r2SCAN meta-GGA run on TaW4Cr [P4/mmm] finished: reflectivity (450 nm) = 55 %, reflectivity (550 nm) = 56 %, reflectivity (633 nm) = 56 %, reflectivity (650 nm) = 57 %
r2SCAN meta-GGA run on Pd6ZrY [P4/mmm, tetragonal] finished: reflectivity (450 nm) = 62 %, reflectivity (550 nm) = 61 %, reflectivity (633 nm) = 57 %, reflectivity (650 nm) = 56 %
r2SCAN meta-GGA run on Zn2Rh3Fe [P4/mmm, tetragonal] finished: reflectivity (450 nm) = 58 %, reflectivity (550 nm) = 56 %, reflectivity (633 nm) = 56 %, reflectivity (650 nm) = 57 %
r2SCAN meta-GGA run on Zn6Mg3Ba2 [Cmmm, orthorhombic] finished: reflectivity (450 nm) = 62 %, reflectivity (550 nm) = 65 %, reflectivity (633 nm) = 67 %, reflectivity (650 nm) = 67 %